DFT results

GaSe (C2/m), 600 K | r2SCAN+rVV10 | median speed of the phonons responsible for heat conduction along the easiest heat-flow direction 1.6 km/s | median heat-carrier lifetime in the most thermally conductive direction 13 ps
Rb2TeSe4 (C2/m), at 300 K | r2SCAN+rVV10 | median speed of the phonons responsible for heat conduction along the easiest heat-flow direction 1.2 km/s | median heat-carrier lifetime in the most thermally conductive direction 5.0 ps
LiCuVO4 (Imma), at 300 K | r2SCAN meta-GGA | median group speed of heat-carrying modes in the direction of poorest heat conduction 2.3 km/s
AgIn$_{2}$PSe$_{2}$ (I-4m2), 300 K | r2SCAN+rVV10 | median speed of the phonons responsible for heat conduction along the easiest heat-flow direction 1.2 km/s | median heat-carrier lifetime in the most thermally conductive direction 5.7 ps
BaS$_{3}$V (Cc), 300 K | r2SCAN meta-GGA | median speed of the phonons responsible for heat conduction along the easiest heat-flow direction 1.5 km/s | median heat-carrier lifetime in the most thermally conductive direction 2.1 ps
In$_{2}$S$_{3}$ (Cmc2$_{1}$), 300 K | r2SCAN+rVV10 | median speed of the phonons responsible for heat conduction along the easiest heat-flow direction 1.8 km/s | median heat-carrier lifetime in the most thermally conductive direction 22 ps
lepidocrocite (FeHO$_{2}$) (Cmc2$_{1}$), 600 K | r2SCAN+U+rVV10 | median group speed of heat-carrying modes in the direction of poorest heat conduction 2.3 km/s | median lifetime of heat-carrying phonons along the direction of lowest thermal conductivity 11 ps
Cr$_{2}$O$_{5}$V (I4$_{1}$/amd), 300 K | r2SCAN+U | median group speed of heat-carrying modes in the direction of poorest heat conduction 2.8 km/s | median lifetime of heat-carrying phonons along the direction of lowest thermal conductivity 13 ps
SiTe (Cmc2$_{1}$), 300 K | r2SCAN+rVV10 | median group speed of heat-carrying modes in the direction of poorest heat conduction 1.2 km/s | median lifetime of heat-carrying phonons along the direction of lowest thermal conductivity 47 ps
Cu2(AsO4)Cl (P21/m), at 600 K | r2SCAN meta-GGA | median speed of the phonons responsible for heat conduction along the easiest heat-flow direction 2.4 km/s | median heat-carrier lifetime in the most thermally conductive direction 3.5 ps
Bi$_{2}$BrO$_{4}$Yb (P4/mmm), 600 K | r2SCAN meta-GGA | median group speed of heat-carrying modes in the direction of poorest heat conduction 1.5 km/s | median lifetime of heat-carrying phonons along the direction of lowest thermal conductivity 19 ps
Gd2S3-type O$_{3}$Sc$_{2}$ (Pnma), 300 K | r2SCAN meta-GGA | median speed of the phonons responsible for heat conduction along the easiest heat-flow direction 3.3 km/s | median heat-carrier lifetime in the most thermally conductive direction 0.84 ps
ZnWN2 (P63/mmc), at 600 K | r2SCAN meta-GGA | median speed of the phonons responsible for heat conduction along the easiest heat-flow direction 2.2 km/s | median heat-carrier lifetime in the most thermally conductive direction 2.5 ps
AlCrS$_{3}$ (Pnma), 300 K | r2SCAN meta-GGA | median group speed of heat-carrying modes in the direction of poorest heat conduction 2.4 km/s | median lifetime of heat-carrying phonons along the direction of lowest thermal conductivity 86 ps
YPaS4 (C2/m), at 300 K | r2SCAN+rVV10 | median speed of the phonons responsible for heat conduction along the easiest heat-flow direction 2.5 km/s | median heat-carrier lifetime in the most thermally conductive direction 15 ps
GaSnON (Pca21), at 600 K | r2SCAN+rVV10 | median group speed of heat-carrying modes in the direction of poorest heat conduction 1.6 km/s | median lifetime of heat-carrying phonons along the direction of lowest thermal conductivity 98 ps
MnGaSe3 (Cmc21), at 300 K | r2SCAN+rVV10 | median group speed of heat-carrying modes in the direction of poorest heat conduction 1.1 km/s | median lifetime of heat-carrying phonons along the direction of lowest thermal conductivity 35 ps
SrSiTeO₆ (P312), at 600 K | r2SCAN meta-GGA | median speed of the phonons responsible for heat conduction along the easiest heat-flow direction 2.6 km/s | median heat-carrier lifetime in the most thermally conductive direction 4.9 ps
Ag$_{2}$O$_{2}$Pd (Immm), 300 K | r2SCAN meta-GGA | median group speed of heat-carrying modes in the direction of poorest heat conduction 1.1 km/s | median lifetime of heat-carrying phonons along the direction of lowest thermal conductivity 2.8 ps
BrCa$_{2}$H$_{3}$ (P-3m1), 300 K | r2SCAN meta-GGA | median group speed of heat-conducting phonon modes 2.7 km/s
Al$_{2}$BaSe$_{2}$Te$_{2}$ (Cccm), 300 K | r2SCAN+rVV10 | median speed of the phonons responsible for heat conduction along the easiest heat-flow direction 1.4 km/s | median heat-carrier lifetime in the most thermally conductive direction 8.6 ps
CoMnO$_{6}$Se (C2/c), 600 K | r2SCAN+U | median speed of the phonons responsible for heat conduction along the easiest heat-flow direction 3.2 km/s | median heat-carrier lifetime in the most thermally conductive direction 3.8 ps
AlSe (P63mc), at 300 K | r2SCAN+rVV10 | median speed of the phonons responsible for heat conduction along the easiest heat-flow direction 2.1 km/s | median heat-carrier lifetime in the most thermally conductive direction 37 ps
Au$_{2}$BaGeSe$_{4}$ (I222), 300 K | r2SCAN+rVV10 | median speed of the phonons responsible for heat conduction along the easiest heat-flow direction 0.95 km/s | median heat-carrier lifetime in the most thermally conductive direction 8.3 ps